Co3OF5 (space group P-1, no. 2)
functional: r2SCAN+U
μ_0M_s: 0.11 T

Ag2HgSiSeS3 (space group Cm, no. 8)
functional: PBEsol, with the gap widened to HSE06's
electronic part of the relative permittivity after widening the bandgap to that of HSE06: 6.9
static dielectric constant with the band gap corrected to the HSE06 value: 13.2

MgCrIr4Ga2 (space group P4/mmm, no. 123)
functional: r²SCAN
bulk modulus K: 230 GPa

Sc2ZrZn (space group P4/mmm, no. 123)
functional: DFT-LDA
calculated band gap Eg: 0.00 eV

KTP-type KSnO(PO4)
functional: r2SCAN shifted to the HSE06 gap
optical absorption edge at 1 μm⁻¹ (direct transitions only): 5.82 eV
calculated onset–gap separation (E_onset − E_gap): 0.64 eV
optical absorption edge at 10 μm⁻¹ (direct transitions only): 6.70 eV
direct absorption coefficient at 589 nm: 0.00 per μm
ideal solar cell efficiency for a 0.5 μm thick absorber with direct absorption only: 0.0 %

WMoSiGe3 (space group Cm, no. 8), -0.5% uniaxial strain along [100]
functional: MACE-MPA-0 (machine-learned potential)
minimum optical phonon frequency ω_min at the Γ point (imaginary modes negative): 123.3 cm⁻¹

Zr4Sb2O11 (space group Cc, no. 9), no spin
functional: r²SCAN
calculated minimum direct band gap: 2.56 eV

zinc tin arsenide (space group P-4m2, no. 115), positive charge carriers (holes)
functional: r2SCAN + spin-orbit coupling
remark: The undoped crystal's own electrons and holes change the coefficient by 10 μV/K or more up to 10¹⁸ per cm³ at 300 K, up to 10¹⁹ at 600 K and up to 10²⁰ at 900 K, and the second set's often at heavier doping and lower temperature too. Those values, of which some even have their sign reversed, hang on the gap, and on giving electrons and holes the same relaxation time. r2SCAN usually makes a gap too narrow. HSE06 gives these bands a gap of 0.42 eV
thermopower S with 1e+18 carriers/cm³ at 600 K: -87 uV/K
thermopower S with 1e+19 carriers/cm³ at 600 K: 235 uV/K
thermopower S with 1e+20 carriers/cm³ at 600 K: 178 uV/K
thermopower S with 1e+21 carriers/cm³ at 600 K: 73 uV/K

tetragonal TiAlN2 (001) [rock salt (100)]/hexagonal Si3N4 (10-10) interface
functional: r2SCAN+rVV10
shortest interfacial contact distance: 1.67 Å
potential step due to the interface dipole: -1.77 eV

alpha-Gd2NCl3
functional: r2SCAN shifted to the HSE06 gap
optical absorption edge at 1 μm⁻¹ (direct transitions only): 4.78 eV
calculated onset–gap separation (E_onset − E_gap): 0.05 eV
optical absorption edge at 10 μm⁻¹ (direct transitions only): 4.93 eV
direct absorption coefficient at 589 nm: 0.00 per μm
ideal solar cell efficiency for a 0.5 μm thick absorber with direct absorption only: 0.0 %

BiMoN3 (space group C2/c, no. 15), no spin
functional: r²SCAN
enthalpy of formation: 0.04 eV/atom

Nb2Sn (space group Cmmm, no. 65)
functional: SevenNet-0 (machine-learned potential)
enthalpy of formation: -0.12 eV/atom

Ti2RhPdAl2 (space group P-6m2, no. 187)
functional: r²SCAN
Al 3p orbital occupancy per atom: 2.3
occupied Al 3p band center relative to the Fermi level: -3.29 eV

cubic SrN2O6 (111)/hexagonal MoTe2 (0001) interface
functional: r2SCAN+rVV10
interface separation energy: 0.196 J/m²
shortest interfacial contact distance: 3.33 Å
potential step due to the interface dipole: 0.0352 eV

Li4Ga3AlGe4 (space group P-4m2, no. 115)
functional: r²SCAN
G-modulus: 52.9 GPa
elastic modulus (E): 122 GPa

4H-Ag (space group P63/mmc), +2.4% uniaxial strain along [11-20], other dimensions held
functional: r²SCAN
minimum optical phonon frequency ω_min at the Γ point (imaginary modes negative): 47.28 cm⁻¹

Co7In (space group Fm-3m, no. 225), on the lattice of Rh7In
functional: GGA-PBEsol
minimum optical phonon frequency ω_min at the Γ point (imaginary modes negative): -114.7 cm⁻¹

magnesium tetraboride (space group Pnma, no. 62), V_B, site 8d at 0.13 0.06 0.44
functional: r2SCAN with HSE06 band edges
remark: further charges may be stable
unpaired electron count at charge -1: 0.00
unpaired electron count at charge -2: 1

antimony telluride (space group P-3m1, no. 164)
functional: r2SCAN+rVV10
highest phonon frequency ω_max: 176 cm⁻¹
first moment of the normalized phonon density of states: 90 cm⁻¹
Debye temperature ΘD based on the mean phonon frequency ⟨ω⟩: 172 K
max. phononic bandgap width: 0 cm⁻¹
zero-point energy: 16.7 meV atom⁻¹
isochoric specific heat capacity (298 K): 0.196 J g⁻¹ K⁻¹
experiment: Sb2Te3 (R-3m): Debye temperature 162 K

Y2In3Ga3P8 (space group P3m1, no. 156)
functional: GGA-PBEsol
electron effective mass: 0.17 m_e

MgY2Cu (space group P4/mmm, no. 123), on the lattice of MgY2Ag
functional: GGA-PBEsol
basal-plane ρλ: 12.98 10⁻¹⁶ Ω m²
ρλ figure of merit for c-axis transport: 18.68 10⁻¹⁶ Ω m²

HfTa2C2(013) slab (space group Fddd, no. 70)
functional: r²SCAN
vacuum work function: 3.64 eV

Ta2NiAl3 (space group P6_3/mmc, no. 194)
functional: r2SCAN+rVV10
V/N: 14.5 Å3/atom

MgVCo2 (space group P4/mmm)
functional: r²SCAN
avg. Im ε_inter for λ from 800 to 2500 nm: 25